Simulation summary

Task: estimate the isotropic Eliashberg theory in r2SCAN result for Ti₅O₉ in C2/m, no. 12 (spin-orbit: if heavy).
Answer: isotropic Eliashberg T_c 4.0 K